First-principles data

r2SCAN meta-GGA run on Ba3ZnSi2 (P2_1/c) finished: bulk modulus divided by modulus of rigidity = 2.75, compressional wave velocity = 3.14 km s⁻¹, transverse acoustic velocity = 1.55 km s⁻¹, Debye-averaged speed of sound = 1.75 km s⁻¹, θ_D = 155 K, κ_L,min = 0.31 W/m-K
r2SCAN+rVV10 run on As2S3 (R-3m) finished: bulk modulus divided by modulus of rigidity = 1.54, compressional wave velocity = 4.42 km s⁻¹, transverse acoustic velocity = 2.61 km s⁻¹, Debye-averaged speed of sound = 2.89 km s⁻¹, θ_D = 315 K, κ_L,min = 0.72 W/m-K; vs experiment: As2S3 (amorphous): longitudinal speed of sound 2.5 km/s, transverse speed of sound 1.49 km/s (290 K), Debye temperature 171 K (from elastic constants, sound velocities)
r2SCAN+U run on AgCrO2F2 (P21/m) finished: bulk modulus divided by modulus of rigidity = 3.33, compressional wave velocity = 4.54 km s⁻¹, transverse acoustic velocity = 2.10 km s⁻¹, Debye-averaged speed of sound = 2.37 km s⁻¹, θ_D = 304 K, κ_L,min = 0.91 W/m-K
r2SCAN meta-GGA run on Pd6BBi2 (Fm-3m) (remark: metallic, and in good metals electrons carry most of the heat) finished: bulk modulus divided by modulus of rigidity = 6.75, compressional wave velocity = 3.64 km s⁻¹, transverse acoustic velocity = 1.28 km s⁻¹, Debye-averaged speed of sound = 1.46 km s⁻¹, θ_D = 170 K, κ_L,min = 0.53 W/m-K
r2SCAN+rVV10 run on BaAl2Te4 (P4/nbm) finished: bulk modulus divided by modulus of rigidity = 1.66, compressional wave velocity = 3.17 km s⁻¹, transverse acoustic velocity = 1.83 km s⁻¹, Debye-averaged speed of sound = 2.03 km s⁻¹, θ_D = 185 K, κ_L,min = 0.35 W/m-K
r2SCAN meta-GGA run on Sc2RuSnC (P4/mmm) (remark: metallic, and in good metals electrons carry most of the heat) finished: bulk modulus divided by modulus of rigidity = 2.05, compressional wave velocity = 5.92 km s⁻¹, transverse acoustic velocity = 3.22 km s⁻¹, Debye-averaged speed of sound = 3.59 km s⁻¹, θ_D = 419 K, κ_L,min = 1.1 W/m-K
r2SCAN meta-GGA run on Y6Au2Se3S (C2/m) (remark: metallic, and in good metals electrons carry most of the heat) finished: bulk modulus divided by modulus of rigidity = 2.03, compressional wave velocity = 4.30 km s⁻¹, transverse acoustic velocity = 2.34 km s⁻¹, Debye-averaged speed of sound = 2.62 km s⁻¹, θ_D = 269 K, κ_L,min = 0.60 W/m-K
r2SCAN+rVV10 run on AgScP2Se6 (P-31c) finished: bulk modulus divided by modulus of rigidity = 1.82, compressional wave velocity = 3.23 km s⁻¹, transverse acoustic velocity = 1.82 km s⁻¹, Debye-averaged speed of sound = 2.02 km s⁻¹, θ_D = 208 K, κ_L,min = 0.46 W/m-K
r2SCAN meta-GGA run on CaCuW2O8 (P-1) finished: bulk modulus divided by modulus of rigidity = 1.96, compressional wave velocity = 4.61 km s⁻¹, transverse acoustic velocity = 2.54 km s⁻¹, Debye-averaged speed of sound = 2.83 km s⁻¹, θ_D = 362 K, κ_L,min = 1.0 W/m-K
r2SCAN meta-GGA run on LaWO4Cl (Pnma) finished: bulk modulus divided by modulus of rigidity = 2.99, compressional wave velocity = 4.18 km s⁻¹, transverse acoustic velocity = 2.01 km s⁻¹, Debye-averaged speed of sound = 2.26 km s⁻¹, θ_D = 267 K, κ_L,min = 0.72 W/m-K
r2SCAN meta-GGA run on BiOF (Pnma) finished: bulk modulus divided by modulus of rigidity = 1.68, compressional wave velocity = 3.24 km s⁻¹, transverse acoustic velocity = 1.87 km s⁻¹, Debye-averaged speed of sound = 2.08 km s⁻¹, θ_D = 251 K, κ_L,min = 0.64 W/m-K
r2SCAN meta-GGA run on ScIn7 (Fm-3m) (remark: metallic, and in good metals electrons carry most of the heat) finished: bulk modulus divided by modulus of rigidity = 7.35, compressional wave velocity = 2.93 km s⁻¹, transverse acoustic velocity = 0.99 km s⁻¹, Debye-averaged speed of sound = 1.13 km s⁻¹, θ_D = 116 K, κ_L,min = 0.32 W/m-K